Calculated properties

monoclinic AgFe(SeO<sub>4</sub>)<sub>2</sub> in #12, T = 300 K by r2SCAN+U → κ-weighted median phonon speed 2.0 km/s
La2CuP2O in C2/m, at 600 K by DFT-r2SCAN → median phonon group velocity (heat-carrying modes, minimum-κ direction) 1.8 km/s, median heat-carrier lifetime in the least thermally conductive direction 7.1 ps